First-principles data

r²SCAN+rVV10 with HSE06 band edges run on Mo3Te4 (01-12) [R-3] deposited on ZrO2 (100) [P42/nmc], fit 2 (remark: this method failed a lab check: a barrier's change between two metals on one substrate) finished: Schottky barrier to the conduction band = 2.52 eV, Schottky barrier to the valence band = 3.17 eV
r²SCAN with HSE06 band edges run on WP2 deposited on CdSe (000-1) (remark: this method failed its lab check) finished: Schottky barrier to the conduction band = 0.18 eV, Schottky barrier to the valence band = 1.23 eV
r²SCAN+rVV10 with HSE06 band edges run on TiAl (101) [P4/mmm] deposited on Cu2CdGeS4 (010) [Pmn21] (remark: this method failed a lab check: a barrier's change between two metals on one substrate) finished: Schottky barrier to the conduction band = 0.83 eV, Schottky barrier to the valence band = 0.87 eV
r²SCAN+rVV10 with HSE06 band edges run on Ni3Sn4 (20-1) [C2/m] deposited on NiCl2 (0001) [R-3m] (remark: this method failed a lab check: a barrier's change between two metals on one substrate) finished: Schottky barrier to the conduction band = 1.19 eV, Schottky barrier to the valence band = 3.04 eV
r²SCAN with HSE06 band edges run on Re3B on GaN(0001) (remark: this method failed its lab check) finished: Schottky barrier to the conduction band = 0.96 eV, Schottky barrier to the valence band = 2.19 eV
r²SCAN+rVV10 with HSE06 band edges run on Pt(001) on ZnTiO3(10−14) (ilmenite structure) finished: Schottky barrier to the conduction band = 2.24 eV
r²SCAN+rVV10 with HSE06 band edges run on α-In2Se3 monolayer (tetrahedral In down) contacted by Rh (111) (remark: this method failed a lab check: a barrier's change between two contacts, against spectra) finished: Schottky barrier to the conduction band = 0.540 eV, Schottky barrier to the valence band = 0.998 eV
r²SCAN with HSE06 band edges run on Cu2Sb deposited on InGaAs2 (001) (remark: this method failed its lab check) finished: Schottky barrier to the conduction band = -0.03 eV, Schottky barrier to the valence band = 0.55 eV
r²SCAN with HSE06 band edges run on NbAu2 on c-BN(001) (remark: this method failed its lab check) finished: Schottky barrier to the conduction band = 2.90 eV, Schottky barrier to the valence band = 2.88 eV
r²SCAN+rVV10 with HSE06 band edges run on ScSe (100) [Fm-3m] deposited on Bi2GeO5 (110) [Cmc21], fit 2 (remark: this method failed a lab check: a barrier's change between two metals on one substrate) finished: Schottky barrier to the conduction band = -0.00456 eV, Schottky barrier to the valence band = 3.54 eV
r²SCAN+rVV10 with HSE06 band edges run on WS2 monolayer contacted by CuZn (110) (remark: this method failed a lab check: a barrier's change between two contacts, against spectra) finished: Schottky barrier to the conduction band = 0.533 eV, Schottky barrier to the valence band = 1.53 eV
r²SCAN with hybrid band edges run on amorphous Ta0.6Mg0.4O1.9 on Si (remark: a learned potential made the glass; this method failed its lab check) finished: barrier height for electrons going from Si to Ta0.6Mg0.4O1.9 = 1.12 eV, barrier height for holes going from Si to Ta0.6Mg0.4O1.9 = 4.038 eV